DFT results

Formula, Symmetry, Method, Remark, Formation energy [eV per atom]
tetragonal Ba1 La1 Te2, P4/mmm, optB86b-vdW, doubtful: it includes the strain energy of another functional's geometry, -1.66